Calculated properties

Formula, Symmetry, Method, Unit cell volume (hexagonal axes) [Å³], Number of formula units Z
SnHfCd2O6, "R3, rhombohedral", SevenNet-0 (machine-learned potential), 390.7, 3